DFT results

SevenNet-l3i5 (machine-learned potential) gives InMoNbC [#164] a lowest q = 0 optical phonon frequency ν_opt (minus sign if imaginary) of 52.33 cm^-1.